{"formula": "Sc₂CO", "sg": "R3̄m, no. 166", "xc": "DFT-r2SCAN", "energy of formation [eV/atom]": -2.13}